Mg1 Mn1 P1(1 0 0) slab (space group P4/nmm, tetragonal), 9.3 Å thick
functional: PBEsol
surface energy per unit area: 1.49 J/m^2